Calculated properties

Mn2Fe3Al3 (Immm) / r2SCAN / unit cell volume (16 atoms) 210.2 Å³
C12H10Cl2HgN2O4 (#2) / SevenNet-0+D3(BJ) (machine-learned potential) (remark: doubtful: it relaxed to a cell whose proportions differ from the given one's by over 8%) / unit cell volume 359.7 Å³ / number of atoms in the cell 31